{"formula": "Rb2PdH6", "sg": "Fm-3m", "case": "+0.5% biaxial strain in the (001) plane", "xc": "MGGAC", "remark": "doubtful", "electron effective mass [m_e]": 0.72}
{"formula": "Y3AlS6", "sg": "Cmc2_1", "xc": "r2SCAN", "electron effective mass [m_e]": 0.80}
{"formula": "La3ScSe4O4", "sg": "C2", "xc": "PBEsol", "remark": "doubtful", "electron effective mass [m_e]": 0.55}
{"formula": "C7H10NO5P", "sg": "P-1", "xc": "r2SCAN+rVV10", "electron effective mass [m_e]": 3.50}
{"formula": "BaSrAl3GaO8", "sg": "P3", "xc": "rMS-RPBEl", "electron effective mass [m_e]": 0.41}
{"formula": "ZnInAlTe4", "sg": "I-4", "xc": "HISS+SOC", "remark": "doubtful", "electron effective mass [m_e]": 0.31}
{"formula": "Ba2AlTaO6", "sg": "Fm-3m", "xc": "r2SCAN+D3(BJ)-ATM", "electron effective mass [m_e]": 0.92}
{"formula": "Ca2TaWO6", "sg": "R3", "xc": "r2SCAN+U", "electron effective mass [m_e]": 1.80}